Computed values

[r2SCAN's harmonic phonons] AgAlTe2 in I-42d: zero-point shift of the gap at a fixed lattice, with r2SCAN's phonons = -41 meV, shift of the gap at 300 K at a fixed lattice, with r2SCAN's phonons = -87 meV